r²SCAN+rVV10 run on Sn₂SeTe (Pmn2₁, No. 31), +0.8% axial strain in the [100] direction finished: largest Sn–ligand distance in the first coordination shell = 2.965 angstrom, average transverse strain = -0.323 %